DFT results

Compound & Symmetry & Functional & Result \\
\hline
Sr3Ni2Ir7 & #166 & r2SCAN meta-GGA & unit cell volume (hexagonal axes, Z = 3) 635.0 Å³ \\
TaAs2 & I4/mmm & rev-vdW-DF2 & unit-cell volume (6 atoms) 102.0 Å³; volume per atom 17.00 Å³ \\
SrMgO2 & #152 & r2SCAN meta-GGA & cell volume V 183.6 Å³; number of atoms in the cell 12 \\
Y2Cu6B & #225 & HSE06 hybrid DFT & volume of the conventional unit cell (Z = 4) 551.6 Å³ \\
wurtzite boron phosphide & #186 & MACE-MPA-0 (machine-learned potential) & unit-cell volume 47.14 Å³; number of atoms in the cell 4; volume per atom 11.79 Å³ \\
MgInGaS4 & #91 & r²SCAN+rVV10 & unit cell volume 569.5 Å³; number of formula units Z 4 \\
ZnSO4·7H2O & #19 & optB86b-vdW & unit cell volume (Z = 4) 946.1 Å³ \\
Ti2Se & #194 & HSE06 hybrid DFT & unit-cell volume 102.9 Å³; number of atoms in the cell 6; volume per atom 17.15 Å³ \\